Calculations on antimony selenoiodide [Pnma] (r2SCAN+rVV10 optimized structure) with HSE06 with spin-orbit coupling yield a theoretical least direct gap of 1.85 eV.